Calculated properties

With PET-OMAD-S (machine-learned potential), we obtain for MoC (Cmcm) (at 4 GPa) a lowest optical phonon at the zone centre (negative if imaginary) of 98.52 cm⁻¹. Calculations on AlTi3S6 (P-1) with r2SCAN shifted to the HSE06 gap yield a theoretical onset above band gap of 0.31 eV, an onset of direct absorption at 10 per μm of 0.89 eV and an efficiency of an ideal solar cell 0.5 μm thick by direct absorption of 12.5 %. Calculations on SrScO(AsO4) (C2/c) (at 300 K) with r2SCAN yield a median free path (heat carriers) of 6.6 nm, a median speed (heat carriers) of 3.0 km/s and a median lifetime (heat carriers) of 2.5 ps. With HSE06, we obtain for the complex formed by Zn-site In and Zn-site Na (In_Zn–Na_Zn) in wurtzite ZnO (remark: a level of Na_Zn may be missing) a binding energy (positive if they attract) (Fermi level at the valence band's top) of 0.50 eV, a binding energy (positive if they attract) (Fermi level at mid-gap) of 0.50 eV, a binding energy (positive if they attract) (Fermi level at the conduction band's bottom) of 0.50 eV and a binding energy (positive if they attract) (between neutral defects) of 3.03 eV. Calculations on Se2S (P21) (at 300 K) with r2SCAN+rVV10 yield a median free path (heat carriers) of 10 nm, a median speed (heat carriers) of 1.6 km/s and a median lifetime (heat carriers) of 5.2 ps. Calculations on Mg7Bi (Fm-3m) with r2SCAN yield an absorption of a small sphere in water (400 to 700 nm) of 7.6 μm²/μm³ and an absorption of a small sphere in water (700 to 1350 nm) of 2.7 μm²/μm³. With r2SCAN, we obtain for SrCa2MoO6 (P21/c) an energy of formation of -2.9 eV per atom. Calculations on Lu2O2Te (P-3m1) with r2SCAN (remark: doubtful) yield a static permittivity of 15. Calculations on Cs2NaAlSb2 (Ibam) with r2SCAN+rVV10 yield a quadrupole coupling size (Na) of 2.45 MHz, a highest NQR line (Na) of 1.23 MHz, a field gradient Vzz (Al) of 0.131 ×10²¹ V/m², a field gradient's asymmetry (Al) of 0.10, a quadrupole coupling size (Al) of 0.464 MHz and a highest NQR line (Al) of 0.139 MHz. With r2SCAN+U, we obtain for Zn2MnTeO6 (C2/c) an elastic constant (C44) of 65.6 GPa, an elastic constant (C55) of 43.6 GPa, an elastic constant (C66) of 29.8 GPa, an elastic constant (C15) of -4.6 GPa, an elastic constant (C25) of 12.8 GPa and an elastic constant (C35) of -18.3 GPa. With r2SCAN+U, we obtain for NaLiUCl6 (P-31c) an electron density of states mass of 27 m_e, an effective density of conduction states at 300 K of 3.4e+21 per cm³, a distance to the next conduction band of its spin of 0.00 eV, a distance to the conduction bottom of the other spin of 0.90 eV, a hole mass of 20 m_e and a hole density of states mass of 14 m_e. Calculations on Cu3Si (Pmm2) with r2SCAN yield an interband ε2 (3 eV) of 12 and an interband ε2 (5 eV) of 7.5. Calculations on Te on Bi's site in CaAgBi (P63mc) (in the growth that favours it most) with r2SCAN+rVV10 with HSE06 band edges yield a formation energy with Fermi level in mid gap of 1.66 eV. Calculations on antisite B on the S sublattice (B_S) in NaBS2 (R-3c) (site 18e at 0.88 0 0.25) with HSE06 yield a transition level above valence band (-1/-2) of 3.38 eV and a transition level below conduction band (-1/-2) of 0.12 eV. Calculations on Bi2Se3O10(110) [C2/c] on top of CaAl4O7(11-1) [C2/c] with r2SCAN+rVV10 yield a shortest distance across of 1.83 Å. Calculations on Ba3BiO6 (R-3) with r2SCAN yield an electrons per atom (filled shells, Ba 5p) of 5.9, a band centre from the Fermi level (filled shells, Ba 5p) of -10.44 eV, an electrons per atom (filled shells, Bi 6s) of 0.9, a band centre from the Fermi level (filled shells, Bi 6s) of -7.70 eV, an electrons per atom (filled shells, Bi 6p) of 1.1 and a band centre from the Fermi level (filled shells, Bi 6p) of -3.12 eV. Calculations on Er2MgSe4 (Fd-3m) with r2SCAN+rVV10 yield a rms displacement along one axis at 298 K (Er) of 0.102 Å, a rms displacement along one axis at 298 K (Mg) of 0.110 Å and a rms displacement along one axis at 298 K (Se) of 0.102 Å. Calculations on Li4PbMnO6 (C2) with r2SCAN+U yield a theoretical band gap of 2.9 eV. Calculations on Rb2AgMoBr6 (R-3m) with r2SCAN+U+rVV10 yield a mean Bader basin volume (Rb) of 30.6 Å³, a mean Bader basin volume (Ag) of 18.5 Å³, a mean Bader basin volume (Mo) of 15.0 Å³ and a mean Bader basin volume (Br) of 36.6 Å³. Calculations on Li2Pb3PuS6 (C2/m) with r2SCAN yield a mean Bader charge (Li) of 0.91 e, a mean Bader charge (Pb) of 1.06 e, a mean Bader charge (Pu) of 1.94 e and a mean Bader charge (S) of -1.16 e. Calculations on Mg7NiSi4O16 (P-1) with HSE06 yield a sizes of the largest moments within atomic spheres (Ni) of 1.71 μB. With r2SCAN+rVV10, we obtain for RhAsS4 (C2/m) an elastic constant (C11) of 35.2 GPa, an elastic constant (C12) of 14.5 GPa, an elastic constant (C13) of 18.9 GPa, an elastic constant (C22) of 171 GPa, an elastic constant (C23) of 48.3 GPa and an elastic constant (C33) of 200 GPa. With r2SCAN+rVV10, we obtain for BaLaAgSeS2 (Cmcm) (remark: elastically unstable) an elastic constant (C44) of -14.3 GPa, an elastic constant (C55) of 26.4 GPa and an elastic constant (C66) of 36.2 GPa. Calculations on free carriers (electrons) in Hf2TiS6 (C2/m) with HSE06 with spin–orbit coupling yield a Seebeck coefficient at 300 K (doping 1e+18 per cm³) of -613 μV/K, a Seebeck coefficient at 300 K (doping 1e+19 per cm³) of -416 μV/K, a Seebeck coefficient at 300 K (doping 1e+20 per cm³) of -230 μV/K and a Seebeck coefficient at 300 K (doping 1e+21 per cm³) of -82 μV/K.